When Zn2Ge2N3Cl3 (R3) is calculated with DFT (r2SCAN), the unit-cell volume (hexagonal axes, Z = 3) is 440.4 Å³.

When Sn₅Si₃C₂ (R3m) is calculated with DFT (r2SCAN), the unit-cell volume (hexagonal axes) is 612.7 Å³ and the number of formula units Z is 3.

When lithium nickel orthosilicate (Pmn2₁) is calculated with r2SCAN+U, the unit-cell volume (Z = 2) is 160.0 Å³ and the volume per atom is 10.00 Å³.

We ran DFT (r2SCAN) on ZnBa₂ (I4/mcm) and found that its unit-cell volume (12 atoms) is 521.8 Å³.

We ran MACE-MPA-0 (machine-learned potential) on indium orthophosphate (P3₁21) and found that its unit-cell volume (Z = 3) is 278.1 Å³.

We ran DFT (r2SCAN) on Hf₂ScAs (Cmcm) and found that its unit-cell volume is 327.7 Å³, its number of formula units Z is 4 and its volume per atom is 20.48 Å³.

When ferrous niobate (C2/m) is calculated with MACE-MPA-0 (machine-learned potential), the unit-cell volume is 236.9 Å³, the number of formula units Z is 2 and the volume per atom is 13.16 Å³.

When ScAlO₆H₆ (R3̄) is calculated with PBE0, the unit-cell volume (hexagonal axes, 168 atoms) is 1304 Å³.